DFT results

Q: What does r²SCAN+rVV10 give for YPSe3S (#2) (at a temperature of 600 K)?
A: The median phonon mean free path for heat conduction is 14 nm, the median group velocity of heat-carrying phonons is 1.7 km s⁻¹ and the median τph (heat carriers) is 6.8 ps.

Task: estimate the LAK result for YAg2Al (#194).
Answer: density of states within about 0.2 eV of the Fermi energy 0.522 states/eV per atom

Task: estimate the hybrid DFT (HSE06) result for C24H16Cl4Hg2N6 (P-1).
Answer: calculated minimum direct band gap 3.11 eV, calculated band gap in the presence of spin-orbit coupling 3.11 eV and calculated SOC-corrected minimum direct gap 3.11 eV

Task: estimate the DFT (r2SCAN) result for Bi4CoS7 (#12).
Answer: splitting between the top valence band and the next same-spin band 0.25 eV

Q: What does DFT (r2SCAN) give for Si substituting for P (site 3 of 4) in Ga2Al5P4As3 (R3m) (1 in 16) (remark: doubtful: the moment doesn't fit the electron count, so bands are partly filled on this k-mesh)?
A: The net spin magnetization integrated over the cell is 0.556 μ_B and the largest on-site spin moment is 0.122 μ_B.

Task: estimate the DFT (r2SCAN) result for YCoSn3 (#107).
Answer: unscreened free-electron (Drude) plasma energy 3.00 eV, lowest unscreened intraband plasma energy over electric-field directions 2.72 eV, lowest plasmon energy 13.97 eV, solar-weighted absorptance of an optically thick sample 41 %, luminous transmittance of a 10 nm thick film 20 % and spectral width of the indefinite-permittivity range 0.00 eV

Q: What does r²SCAN+rVV10 give for a P21212 Pd7Se4 (100)/Fd-3m ZrW2 (100) stack?
A: The work of separation is 4.67 J m⁻², the minimum distance across the interface d_min is 2.56 Å and the contact potential difference (CPD) is 1.45 eV.

Task: estimate the DFT-LDA result for the (010) face of B4P2AsSb (#8) (d_slab = 8.4 Å).
Answer: surface electron affinity 4.93 eV

Task: estimate the DFT (r2SCAN) result for the (101) face of BaCoRhGe2 (#119) (Ge-terminated, with Co beneath).
Answer: work function 4.17 eV

When NbSe2 (2H, P63/mmc) is measured, the density is 6.3 g/cm³.
Task: estimate the r²SCAN+D4 result for NbSe2 (R-3m).
Answer: calculated density 6.08 g/cm3, ΔE vs. competing phases 54 meV atom⁻¹ and DOS(EF) 0.65 per eV per atom

Task: estimate the DFT (r2SCAN) result for Zr3Ti3CoAs2 (P-62m).
Answer: minimum titanium–cobalt bond distance d_min 2.45 Å, minimum titanium–arsenic bond distance d_min 2.79 Å and minimum zirconium–arsenic bond distance d_min 2.79 Å

Task: estimate the r²SCAN+rVV10 result for Au2TiTe3 (#12).
Answer: average QTAIM atomic volume of Au 23.8 Å3, average QTAIM atomic volume of Ti 11.2 Å3 and average QTAIM atomic volume of Te 31.4 Å3

Q: What does DFT (r2SCAN) give for Cu6Zn3As4S12 (R3)?
A: The electron effective mass m* is 0.75 mₑ.

Q: What does r²SCAN with spin–orbit coupling give for Mn2CoRh (#44)?
A: The mL(Co) with spins along the a direction is 0.053 μ_B and the Co orbital moment for magnetization along the c axis is 0.050 μ_B.

Q: What does DFT (r2SCAN) give for Hf3FePt12 (#123)?
A: The per-atom electron population of the occupied Hf(5d) states is 2.9, the Hf 5d-band center vs. EF (occupied states) is -4.08 eV, the per-atom electron population of the occupied Fe(3d) states is 6.3, the Fe 3d-band center vs. EF (occupied states) is -4.47 eV, the per-atom electron population of the occupied Pt(5d) states is 9.0 and the Pt 5d-band center vs. EF (occupied states) is -3.76 eV.

Q: What does DFT (r2SCAN) give for ZrInAl (I41/amd)?
A: The ε2^inter(0.5 eV) is 40, the ε2^inter(0.75 eV) is 40, the ε2^inter(1 eV) is 37, the ε2^inter(1.25 eV) is 25, the ε2^inter(1.5 eV) is 25 and the ε2^inter(2 eV) is 20.